According to r2SCAN, MnPd2Pt8 in C2/m has a C44 of 95.3 GPa, a C55 of 59.9 GPa, a C66 of 93.2 GPa, a C15 of -5.3 GPa, a C25 of -2.4 GPa and a C35 of 7.3 GPa.